Calculated properties

crystal & space group & theory & result \\
\hline
C$_6$H$_{14}$Cl$_2$Na$_2$O$_9$S$_2$ & C2/c & r2SCAN+rVV10 & number of 3p electrons per sulfur atom in filled states 1.5; band center ε_3p − E$_{VBM}$ of occupied S states -5.97 eV; number of 3p electrons per chlorine atom in filled states 5.2; band center ε_3p − E$_{VBM}$ of occupied Cl states -1.81 eV \\
Y$_2$Mg$_3$In$_4$ & Cmce & DFT-r2SCAN & number of 4d electrons per yttrium atom in filled states 2.2; DOS-weighted average of E − E$_F$ over occupied Y 4d states -1.54 eV; number of 5s electrons per indium atom in filled states 1.3; DOS-weighted average of E − E$_F$ over occupied In 5s states -5.68 eV; number of 5p electrons per indium atom in filled states 2.8; DOS-weighted average of E − E$_F$ over occupied In 5p states -2.39 eV \\
Ca$_2$IrAl & R3m & r2SCAN+rVV10 & number of 5d electrons per iridium atom in filled states 8.6; DOS-weighted average of E − E$_F$ over occupied Ir 5d states -2.62 eV; number of 3p electrons per aluminum atom in filled states 2.4; DOS-weighted average of E − E$_F$ over occupied Al 3p states -2.98 eV \\
YPtIn & P$\bar{6}$2m & DFT-r2SCAN & number of 4d electrons per yttrium atom in filled states 2.0; DOS-weighted average of E − E$_F$ over occupied Y 4d states -2.55 eV; number of 5d electrons per platinum atom in filled states 9.0; DOS-weighted average of E − E$_F$ over occupied Pt 5d states -3.36 eV; number of 5s electrons per indium atom in filled states 1.1; DOS-weighted average of E − E$_F$ over occupied In 5s states -5.96 eV \\
Ba₄SbAsCl₂ & P2/m & r2SCAN+rVV10 & number of 4s electrons per arsenic atom in filled states 1.8; band center ε_4s − E$_{VBM}$ of occupied As states -8.57 eV; number of 4p electrons per arsenic atom in filled states 5.0; band center ε_4p − E$_{VBM}$ of occupied As states -0.62 eV; number of 3p electrons per chlorine atom in filled states 5.8; band center ε_3p − E$_{VBM}$ of occupied Cl states -4.85 eV \\
SrCu4P3 & P4/mmm & DFT-r2SCAN & number of 3d electrons per copper atom in filled states 9.7; DOS-weighted average of E − E$_F$ over occupied Cu 3d states -3.39 eV; number of 3p electrons per phosphorus atom in filled states 4.2; DOS-weighted average of E − E$_F$ over occupied P 3p states -4.34 eV \\
RbBaCrO$_4$ & Pnma & r2SCAN+U & number of 2p electrons per oxygen atom in filled states 4.9; band center ε_2p − E$_{VBM}$ of occupied O states -4.08 eV \\
TlFeF$_3$ & Cmmm & r2SCAN+U & number of 2p electrons per fluorine atom in filled states 5.7; band center ε_2p − E$_{VBM}$ of occupied F states -4.98 eV \\
Ac$_2$Cu$_2$O$_5$ & C2/m & r2SCAN+U & number of 2p electrons per oxygen atom in filled states 4.8; band center ε_2p − E$_{VBM}$ of occupied O states -2.04 eV \\
La$_3$Pt$_8$Cu & R3m & DFT-r2SCAN & number of 3d electrons per copper atom in filled states 9.8; DOS-weighted average of E − E$_F$ over occupied Cu 3d states -2.10 eV \\
VMo2O6 & P42/mnm & r2SCAN+U & number of 3d electrons per vanadium atom in filled states 2.9; DOS-weighted average of E − E$_F$ over occupied V 3d states -3.40 eV; number of 4d electrons per molybdenum atom in filled states 3.7; DOS-weighted average of E − E$_F$ over occupied Mo 4d states -4.10 eV; number of 2p electrons per oxygen atom in filled states 4.9; DOS-weighted average of E − E$_F$ over occupied O 2p states -4.45 eV \\
Sn$_3$Se$_2$Cl$_2$ & C2/m & r2SCAN+rVV10 & number of 5s electrons per tin atom in filled states 1.8; band center ε_5s − E$_{VBM}$ of occupied Sn states -5.99 eV; number of 5p electrons per tin atom in filled states 1.7; number of 4p electrons per selenium atom in filled states 4.5; band center ε_4p − E$_{VBM}$ of occupied Se states -3.04 eV; number of 3p electrons per chlorine atom in filled states 5.4 \\
Ca$_2$Ag$_3$In$_2$ & C2/m & DFT-r2SCAN & number of 4d electrons per silver atom in filled states 9.8; DOS-weighted average of E − E$_F$ over occupied Ag 4d states -4.95 eV; number of 5s electrons per indium atom in filled states 1.6; DOS-weighted average of E − E$_F$ over occupied In 5s states -5.41 eV; number of 5p electrons per indium atom in filled states 2.9; DOS-weighted average of E − E$_F$ over occupied In 5p states -1.95 eV \\
TlMnNpSe$_3$ & P2$_1$/m & r2SCAN+rVV10 & number of 6s electrons per thallium atom in filled states 1.9; band center ε_6s − E$_{VBM}$ of occupied Tl states -5.14 eV; number of 6p electrons per thallium atom in filled states 0.9; number of 3d electrons per manganese atom in filled states 5.4; band center ε_3d − E$_{VBM}$ of occupied Mn states -3.55 eV; number of 6d electrons per neptunium atom in filled states 2.0 \\
Sr$_2$Ru$_2$CP$_2$ & C2/m & DFT-r2SCAN & number of 4d electrons per ruthenium atom in filled states 7.4; DOS-weighted average of E − E$_F$ over occupied Ru 4d states -3.56 eV; number of 2p electrons per carbon atom in filled states 3.2; DOS-weighted average of E − E$_F$ over occupied C 2p states -4.24 eV; number of 3p electrons per phosphorus atom in filled states 3.9; DOS-weighted average of E − E$_F$ over occupied P 3p states -4.03 eV \\
AlMn₂YC & Cmcm & DFT-r2SCAN & number of 4d electrons per yttrium atom in filled states 2.1; number of 3d electrons per manganese atom in filled states 5.7; DOS-weighted average of E − E$_F$ over occupied Mn 3d states -2.73 eV; number of 3p electrons per aluminum atom in filled states 2.5; DOS-weighted average of E − E$_F$ over occupied Al 3p states -2.58 eV; number of 2p electrons per carbon atom in filled states 3.3 \\
Heusler LiAg$_2$Sn & - & DFT-r2SCAN & number of 4d electrons per silver atom in filled states 9.8; DOS-weighted average of E − E$_F$ over occupied Ag 4d states -5.22 eV; number of 5s electrons per tin atom in filled states 1.6; DOS-weighted average of E − E$_F$ over occupied Sn 5s states -7.74 eV; number of 5p electrons per tin atom in filled states 3.5; DOS-weighted average of E − E$_F$ over occupied Sn 5p states -2.97 eV \\
LiH$_2$C$_5$O$_4$ & P$\bar{1}$ & DFT-r2SCAN & number of 1s electrons per hydrogen atom in filled states 0.6; band center ε_1s − E$_{VBM}$ of occupied H states -6.29 eV; number of 2p electrons per carbon atom in filled states 2.4; band center ε_2p − E$_{VBM}$ of occupied C states -4.84 eV; number of 2p electrons per oxygen atom in filled states 4.7; band center ε_2p − E$_{VBM}$ of occupied O states -3.02 eV \\
Sc$_2$O$_2$(SeO$_3$) & P2$_1$/c & DFT-r2SCAN & number of 3d electrons per scandium atom in filled states 1.2; band center ε_3d − E$_{VBM}$ of occupied Sc states -2.12 eV; number of 4p electrons per selenium atom in filled states 2.1; band center ε_4p − E$_{VBM}$ of occupied Se states -4.75 eV; number of 2p electrons per oxygen atom in filled states 4.9; band center ε_2p − E$_{VBM}$ of occupied O states -2.02 eV \\
C14H11ErN2O11 & P-1 & r2SCAN+rVV10 & number of 2p electrons per nitrogen atom in filled states 3.5; band center ε_2p − E$_{VBM}$ of occupied N states -3.73 eV; number of 1s electrons per hydrogen atom in filled states 0.5; band center ε_1s − E$_{VBM}$ of occupied H states -6.13 eV; number of 5d electrons per erbium atom in filled states 1.2; band center ε_5d − E$_{VBM}$ of occupied Er states -3.27 eV \\
Gd$_2$Tl & P6$_3$/mmc & DFT-r2SCAN & number of 5d electrons per gadolinium atom in filled states 2.1; DOS-weighted average of E − E$_F$ over occupied Gd 5d states -1.35 eV; number of 4f electrons per gadolinium atom in filled states 7.0; DOS-weighted average of E − E$_F$ over occupied Gd 4f states -5.60 eV; number of 6s electrons per thallium atom in filled states 1.3; DOS-weighted average of E − E$_F$ over occupied Tl 6s states -6.70 eV \\
Ca$_2$Ga$_2$GeO$_7$ & P2$_1$ & DFT-r2SCAN & number of 4s electrons per gallium atom in filled states 0.5; band center ε_4s − E$_{VBM}$ of occupied Ga states -5.12 eV; number of 4p electrons per gallium atom in filled states 0.8; band center ε_4p − E$_{VBM}$ of occupied Ga states -2.96 eV; number of 4s electrons per germanium atom in filled states 0.6; band center ε_4s − E$_{VBM}$ of occupied Ge states -6.69 eV \\
Sc$_3$Zn$_7$Ga$_2$ & R$\bar{3}$m & DFT-r2SCAN & number of 3d electrons per scandium atom in filled states 2.1; DOS-weighted average of E − E$_F$ over occupied Sc 3d states -1.48 eV; number of 3d electrons per zinc atom in filled states 9.9; DOS-weighted average of E − E$_F$ over occupied Zn 3d states -7.68 eV; number of 4s electrons per gallium atom in filled states 1.4; DOS-weighted average of E − E$_F$ over occupied Ga 4s states -6.84 eV \\
EuPt$_2$InSi & P4/nmm & DFT-r2SCAN & number of 5d electrons per europium atom in filled states 1.7; DOS-weighted average of E − E$_F$ over occupied Eu 5d states -3.45 eV; number of 4f electrons per europium atom in filled states 6.8; DOS-weighted average of E − E$_F$ over occupied Eu 4f states -0.35 eV; number of 5d electrons per platinum atom in filled states 9.0; DOS-weighted average of E − E$_F$ over occupied Pt 5d states -3.79 eV \\